rhombohedral CdAlSbS [R3m, #160], at 300 K | r2SCAN+rVV10 | ω at 50% κph accumulation: 38 cm-1 | ω at 90% κph accumulation: 83 cm-1
trigonal LaYPd₂Ga₂ [P-3m1, #164] | DFT-r2SCAN | G: 18.1 GPa | Young's modulus of elasticity: 50.5 GPa | Poisson ratio (ν): 0.40 | crystallographic density Dx: 7.52 g/cm³ | bulk modulus (K): 73.6 GPa | universal anisotropy: 0.97
rhombohedral TiCoGe₂Si₂ [R3m, #160] | SevenNet-l3i5 (machine-learned potential) | lowest q = 0 optical phonon frequency ν_opt (minus sign if imaginary): 115.0 cm-1
triclinic PbInF₄ [P-1, #2] | DFT-r2SCAN | hole effective mass at 12° from the b axis: 3.3 m₀ | hole effective mass at 11° from [111]: 8.6 m₀ | hole effective mass at 13° from [10−1]: 36 m₀
RuO2F2 [P41212] | DFT-r2SCAN (remark: elastically unstable) | crystallographic density Dx: 4.78 g/cm³
tetragonal Sc₂Rh₅SnSi₂ [P4/mbm, #127] | DFT-r2SCAN | CIELAB lightness L*: 75 | redness (a*): 1 | CIE 1976 b* coordinate: 6 | C*ab: 6
KScO2 [R-3m] | DFT-r2SCAN | effective LO phonon energy ħω_LO: 71 meV
orthorhombic SmAsS [Pnma, #62] | DFT-r2SCAN | G: 57.3 GPa | Young's modulus of elasticity: 141 GPa | Poisson ratio (ν): 0.23 | crystallographic density Dx: 6.50 g/cm³ | bulk modulus (K): 85.9 GPa | universal anisotropy: 0.40